DFT results

We ran band alignment (HSE06, as a correction to r2SCAN) on a LuAlO3 perovskite(100) slab (against: InP) (remark: about 0.6 eV more on a face of like energy) and found that its ΔEc relative to InP (HSE06) is 4.16 eV.